Calculated properties

| crystal | space group | theory | result |
|---|---|---|---|
| B1 Ga1 P1 Sb1 | No. 156 | PBEsol | unit-cell volume (4 atoms) 75.72 Å³; volume per atom 18.93 Å³ |
| scandium indium oxide (ScInO₂) | No. 166 | r2SCAN | unit-cell volume (hexagonal axes) 171.6 Å³; number of formula units Z 3; volume per atom 14.30 Å³ |
| NiPtCu₆ intermetallic | No. 123 | r2SCAN | unit-cell volume 94.72 Å³; number of atoms in the cell 8 |
| O3-CoO₂ | - | vdW-DF2 | unit-cell volume (hexagonal axes) 96.30 Å³; number of atoms in the cell 9 |